Simulation summary

* ZrNi2Si (space group P63/mmc): r²SCAN energy above the convex hull 44 meV atom⁻¹, cohesive energy per atom 5.68 eV atom⁻¹, DOS at E_F 0.63 per eV per atom, bare electronic specific heat coefficient γ 5.96 mJ/(mol K²), D_calc 7.16 g/cc
* Pt8GaAl2 (space group Immm): r²SCAN energy above the convex hull 75 meV atom⁻¹, cohesive energy per atom 5.66 eV atom⁻¹, DOS at E_F 0.42 per eV per atom, bare electronic specific heat coefficient γ 11.0 mJ/(mol K²), D_calc 16.79 g/cc, formation energy with SOC -0.581 eV atom⁻¹